DFT results

Q: What does r²SCAN give for LaVO2(IO3)4·H2O [P2_1, no. 4]?
A: The principal EFG component Vzz at the La site is 9.98 ×10²¹ V/m², the ηQ(La) is 0.92, the absolute value of the nuclear quadrupole coupling constant of lanthanum is 49.7 MHz, the highest zero-field quadrupole resonance frequency of the La nuclei is 9.68 MHz, the principal EFG component Vzz at the V site is -6.71 ×10²¹ V/m² and the ηQ(V) is 0.67.

Q: What does r2SCAN+rVV10 give for In2(C2O4)(SeO3)2·4H2O [P-1, no. 2]?
A: The principal EFG component Vzz at the Se site is -36.6 ×10²¹ V/m² and the ηQ(Se) is 0.08.

Q: What does r²SCAN give for Sr4PdSn [C2/c, no. 15]?
A: The principal EFG component Vzz at the Pd site is 7.31 ×10²¹ V/m², the ηQ(Pd) is 0.11, the absolute value of the nuclear quadrupole coupling constant of palladium is 117 MHz, the highest zero-field quadrupole resonance frequency of the Pd nuclei is 34.9 MHz, the principal EFG component Vzz at the Sn site is 10.2 ×10²¹ V/m² and the ηQ(Sn) is 0.10.

Task: estimate the r²SCAN result for Ti2RhPdAl2 [P-6m2, no. 187].
Answer: principal EFG component Vzz at the Ti site 0.62 ×10²¹ V/m², ηQ(Ti) 0.00, absolute value of the nuclear quadrupole coupling constant of titanium 3.68 MHz, highest zero-field quadrupole resonance frequency of the Ti nuclei 0.788 MHz, principal EFG component Vzz at the Rh site 6.65 ×10²¹ V/m² and ηQ(Rh) 0.00

Task: estimate the r2SCAN+rVV10 result for BaAuBi2 [Cmcm].
Answer: principal EFG component Vzz at the Ba site 1.19 ×10²¹ V/m², ηQ(Ba) 0.50, absolute value of the nuclear quadrupole coupling constant of barium 6.79 MHz and highest zero-field quadrupole resonance frequency of the Ba nuclei 3.53 MHz

Q: What does r²SCAN give for Ba2Ag4ZnGa3 [P-4m2]?
A: The principal EFG component Vzz at the Ba site is 2.45 ×10²¹ V/m², the ηQ(Ba) is 0.51, the absolute value of the nuclear quadrupole coupling constant of barium is 14.0 MHz, the highest zero-field quadrupole resonance frequency of the Ba nuclei is 7.30 MHz, the principal EFG component Vzz at the Zn site is 4.70 ×10²¹ V/m² and the ηQ(Zn) is 0.00.

Task: estimate the r²SCAN result for ordered Mg0.75Cd0.25 [P6_3/mmc, no. 194].
Answer: principal EFG component Vzz at the Mg site 0.18 ×10²¹ V/m², ηQ(Mg) 0.68, absolute value of the nuclear quadrupole coupling constant of magnesium 0.883 MHz, highest zero-field quadrupole resonance frequency of the Mg nuclei 0.247 MHz, principal EFG component Vzz at the Cd site -1.57 ×10²¹ V/m² and ηQ(Cd) 0.00

Task: estimate the r²SCAN result for AgInCr2O8·2H2O [P-1].
Answer: principal EFG component Vzz at the Cr site -0.93 ×10²¹ V/m², ηQ(Cr) 0.70, absolute value of the nuclear quadrupole coupling constant of chromium 3.38 MHz and highest zero-field quadrupole resonance frequency of the Cr nuclei 1.82 MHz

Q: What does r2SCAN+rVV10 give for ordered Rb0.5Na0.5I [R-3m, no. 166]?
A: The principal EFG component Vzz at the Rb site is -2.04 ×10²¹ V/m², the ηQ(Rb) is 0.00, the absolute value of the nuclear quadrupole coupling constant of rubidium is 6.58 MHz, the highest zero-field quadrupole resonance frequency of the Rb nuclei is 3.29 MHz, the principal EFG component Vzz at the Na site is 0.153 ×10²¹ V/m² and the ηQ(Na) is 0.00.

Task: estimate the r²SCAN result for MgRuRh6 [P4/mmm].
Answer: principal EFG component Vzz at the Mg site 0.28 ×10²¹ V/m², ηQ(Mg) 0.00, absolute value of the nuclear quadrupole coupling constant of magnesium 1.34 MHz, highest zero-field quadrupole resonance frequency of the Mg nuclei 0.401 MHz, principal EFG component Vzz at the Ru site -0.38 ×10²¹ V/m² and ηQ(Ru) 0.00

Q: What does r²SCAN give for PbInGaF6 [P312]?
A: The principal EFG component Vzz at the Pb site is 18.0 ×10²¹ V/m², the ηQ(Pb) is 0.00, the principal EFG component Vzz at the In site is -0.127 ×10²¹ V/m², the ηQ(In) is 0.00, the absolute value of the nuclear quadrupole coupling constant of indium is 2.36 MHz and the highest zero-field quadrupole resonance frequency of the In nuclei is 0.394 MHz.

Task: estimate the r²SCAN result for Y3Rh9Sn3P2 [P-62m, no. 189].
Answer: principal EFG component Vzz at the Y site -1.10 ×10²¹ V/m², ηQ(Y) 0.79, principal EFG component Vzz at the Sn site 1.96 ×10²¹ V/m², ηQ(Sn) 0.53, principal EFG component Vzz at the P site -1.16 ×10²¹ V/m² and ηQ(P) 0.00